Calculated properties

When Gd2O3 (Ia-3) is calculated with DFT (PBE), the cell volume V (Z = 16) is 1278 Å³ and the volume per atom is 15.98 Å³.
We ran PET-OMat-S (machine-learned potential) on strontium manganese phosphide (SrMn2P2) (P-3m1) and found that its cell volume V (5 atoms) is 91.00 Å³ and its volume per atom is 18.20 Å³.
We ran r2SCAN+U on NaCr(SO4)2 (P-3) and found that its cell volume V (Z = 1) is 143.9 Å³.
We ran hybrid DFT (HSE06) on ZnSnAsP (I212121) and found that its cell volume V is 385.6 Å³, its number of formula units Z is 4 and its volume per atom is 24.10 Å³.